First-principles data

monoclinic BaFe<sub>2</sub>Se<sub>4</sub>O<sub>12</sub> (P2/c, monoclinic), at 300 K by r2SCAN+U => phonon frequency below which 50% of the heat is carried for a grain size of 100 nm 54 cm-1, phonon frequency below which 90% of the heat is carried for a grain size of 100 nm 246 cm-1
monoclinic VB<sub>2</sub>O<sub>4</sub> (C2/c, monoclinic), at 600 K by r2SCAN+U => phonon frequency below which 50% of the heat is carried for a grain size of 100 nm 179 cm-1, phonon frequency below which 90% of the heat is carried for a grain size of 100 nm 597 cm-1
wakefieldite-(Nd) (neodymium vanadate), at 300 K by DFT (r2SCAN) => phonon frequency below which 50% of the heat is carried for a grain size of 100 nm 73 cm-1, phonon frequency below which 90% of the heat is carried for a grain size of 100 nm 186 cm-1
triclinic SmKHP<sub>3</sub>O<sub>10</sub> (P-1, triclinic), at 300 K by DFT (r2SCAN) => phonon frequency below which 50% of the heat is carried for a grain size of 100 nm 44 cm-1, phonon frequency below which 90% of the heat is carried for a grain size of 100 nm 207 cm-1
hexagonal magnesium boron nitride (P6<sub>3</sub>/m, hexagonal), at 300 K by DFT (r2SCAN) => phonon frequency below which 50% of the heat is carried for a grain size of 100 nm 149 cm-1, phonon frequency below which 90% of the heat is carried for a grain size of 100 nm 315 cm-1
trigonal IrGaFeO<sub>6</sub> (P-31c, trigonal), at 300 K by r2SCAN+U => phonon frequency below which 50% of the heat is carried for a grain size of 100 nm 83 cm-1, phonon frequency below which 90% of the heat is carried for a grain size of 100 nm 244 cm-1
Sr3BiP (Pnma), at 600 K by r2SCAN+rVV10 => phonon frequency below which 50% of the heat is carried for a grain size of 100 nm 52 cm-1, phonon frequency below which 90% of the heat is carried for a grain size of 100 nm 153 cm-1
Mg3PtO2(BO3)2 (C2/m), at 600 K by DFT (r2SCAN) => phonon frequency below which 50% of the heat is carried for a grain size of 100 nm 134 cm-1, phonon frequency below which 90% of the heat is carried for a grain size of 100 nm 298 cm-1